Formula & Symmetry & Method & Remark & Result \\
\hline
Cu-Ga-Al compound Cu7GaAl4 & P-1 & GGA-PBEsol & - & cell volume (Z = 1) 151.7 Å³ \\
CaTiAsI & Pmm2 & GGA-PBEsol & - & cell volume 122.2 Å³; number of formula units Z 1 \\
BaLaCoO4 (barium lanthanum cobalt oxide) & I4mm & AM05 & - & cell volume (14 atoms) 193.6 Å³ \\
CS14 & R-3m & HSE06+D3 & - & cell volume (hexagonal axes) 1255 Å³; number of formula units Z 3 \\
Hg2ZnSeTe2 & Imm2 & PET-MAD-S 1.6 (machine-learned potential) & - & cell volume 371.5 Å³; number of formula units Z 2 \\
Bi3CdO5I & P21 & r2SCAN+D4 & - & cell volume 402.8 Å³; number of atoms in the cell 20 \\
Mo2Nb2CN & P3m1 & GGA-PBEsol & - & cell volume (Z = 1) 77.41 Å³; volume per atom 12.90 Å³ \\
Fe-Ni compound Fe7Ni & Cmmm & GGA-PBEsol & - & cell volume 176.2 Å³; number of atoms in the cell 16; volume per atom 11.02 Å³ \\
Cu-Cd compound Cu7Cd & Fm-3m & HSE & - & cell volume (32 atoms) 418.1 Å³ \\
Sr2TiNbO6 & C2/m & SOGGA & - & cell volume (20 atoms) 246.0 Å³ \\
CaZrSe2 & P63/mmc & SevenNet-l3i5 (machine-learned potential) & - & cell volume (8 atoms) 184.0 Å³ \\
tetragonal BaC2 & - & BEEF-vdW & - & cell volume 141.9 Å³; number of atoms in the cell 6 \\
RbLiH2 (rubidium lithium hydride) & P4/mmm & PBE+SOC & - & cell volume (4 atoms) 81.06 Å³ \\
V-Cu compound VCu3 & P6_3/mmc & MACE-MPA-0 (machine-learned potential) & not the ground state & cell volume 101.7 Å³; number of atoms in the cell 8 \\
Cs4PdNiSb4 & C2/m & GGA-PBEsol & - & cell volume (Z = 2) 739.2 Å³ \\
Ga3B2P5 & R3m & PET-OMAD-S (machine-learned potential) & - & cell volume (hexagonal axes) 493.9 Å³; number of atoms in the cell 30; volume per atom 16.46 Å³ \\
monoclinic Na3ScF6 & - & r²SCAN & - & cell volume 257.8 Å³; number of formula units Z 2 \\
Sc6TaNbO2 (scandium tantalum niobium oxide) & Fm-3m & HSE12s & - & cell volume (40 atoms) 697.3 Å³ \\
zinc-blende AlAs & F-43m & r2SCANh & - & cell volume 182.3 Å³; number of atoms in the cell 8 \\
YScAl2N4 (yttrium scandium aluminum nitride) & P4/mmm & GGA-PBEsol & - & cell volume 87.79 Å³; number of atoms in the cell 8 \\
In3P2As & P3m1 & GFN1-xTB (tight binding) & - & cell volume 162.2 Å³; number of formula units Z 1; volume per atom 27.03 Å³ \\
Sr2CdO2ClBr & I4mm & MACE-MPA-0 (machine-learned potential) & - & cell volume 301.6 Å³; number of atoms in the cell 14 \\
ZrTaSi4 (zirconium tantalum silicide) & Amm2 & GGA-PBEsol & - & cell volume (Z = 2) 185.7 Å³ \\
Hf2CN & R-3m & SevenNet-l3i5 (machine-learned potential) & - & cell volume (hexagonal axes) 145.6 Å³; number of atoms in the cell 12 \\